Simulation summary

With r2SCAN, we obtain for hexagonal LaIr3B2 in P6/mmm, #191 an energy above the convex hull of 41 meV atom⁻¹, a cohesive energy of 6.99 eV atom⁻¹, a N(EF) of 0.31 per eV per atom, a bare Sommerfeld coefficient of 4.38 mJ/(mol K²), a ρ of 14.7 g cm⁻³ and a DFT+SOC formation energy of -0.686 eV atom⁻¹.